Calculated properties

r2SCAN+D3(BJ) gives HBiSe2O6 (Cc) a volume of the conventional unit cell of 585.3 Å³ and a number of formula units Z of 4. DFT-r2SCAN predicts that Y3ZnC (Pm-3m) has a cell volume of 116.3 Å³ and a number of formula units Z of 1. AM05 predicts that CuAlW2O8 (P-3m1) has a volume of the unit cell of 156.3 Å³, a number of atoms in the cell of 12 and a volume per atom of 13.02 Å³. PET-OMat-S (machine-learned potential) predicts that Ba2GeTe4 (P2_1/m) has a cell volume (Z = 2) of 553.9 Å³. DFT-r2SCAN predicts that Cd3Te2Se (Cm) has a conventional cell volume (24 atoms) of 793.0 Å³. DFT-r2SCAN gives HgP2 (P2_1/c) a unit cell volume (24 atoms) of 556.9 Å³ and a volume per atom of 23.21 Å³. SG4 gives SnHg2SiP4 (Ama2) a cell volume V of 731.7 Å³ and a number of atoms in the cell of 32. r2SCAN+rVV10 predicts that Sn2Ag2Te3 (P2_1/c) has a volume of the unit cell of 405.3 Å³, a number of formula units Z of 2 and a volume per atom of 28.95 Å³. PET-OMat-S (machine-learned potential) predicts that δ-Ni3Ta has a cell volume (8 atoms) of 98.26 Å³. SevenNet-l3i5 (machine-learned potential) predicts that In2CO (P-6m2) has a volume of the unit cell of 63.01 Å³ and a number of atoms in the cell of 4. rSCAN gives GaRbGe (P6_3/mmc) a volume of the conventional unit cell (Z = 2) of 181.0 Å³. DFT-r2SCAN predicts that L12 Au3Ag (Pm-3m) has a conventional cell volume of 69.76 Å³ and a number of atoms in the cell of 4. r2SCAN+U predicts that UBa2O4 (Pbam) has a volume of the unit cell (Z = 2) of 261.1 Å³ and a volume per atom of 18.65 Å³. AM05 predicts that MoWCSi (P3m1) has a volume of the conventional unit cell of 49.01 Å³ and a number of formula units Z of 1. r2SCANh predicts that VCuO4 (C2/c) has a cell volume (24 atoms) of 346.6 Å³ and a volume per atom of 14.44 Å³. DFT-r2SCAN gives CdCa3 (Pm-3m) a volume of the conventional unit cell of 135.8 Å³ and a number of formula units Z of 1. r2SCAN+D4 gives Cd2SiTe4 (I-42m) a unit cell volume of 479.2 Å³ and a number of formula units Z of 2. PBE+D3(BJ) predicts that SnCuO2 (Imma) has a conventional cell volume (Z = 4) of 266.2 Å³. DFT-PBEsol predicts that Mo2BC (Cmcm) has a volume of the unit cell of 162.8 Å³ and a number of formula units Z of 4. DFT-PBEsol gives CdZnMg4O6 (C2) a cell volume of 242.5 Å³, a number of atoms in the cell of 24 and a volume per atom of 10.10 Å³. MS2 gives defect pyrochlore AgSbO3 a volume of the unit cell of 1096 Å³ and a number of atoms in the cell of 80. r2SCAN+rVV10 predicts that PbCdSe2 (P3m1) has a unit cell volume (8 atoms) of 233.7 Å³ and a volume per atom of 29.21 Å³. r2SCAN-L gives AgLuO2 (P6_3/mmc) a unit cell volume of 126.4 Å³, a number of formula units Z of 2 and a volume per atom of 15.80 Å³. DFT-PBEsol predicts that Ga4AlAs5 (Cm) has a volume of the unit cell of 460.4 Å³ and a number of formula units Z of 2.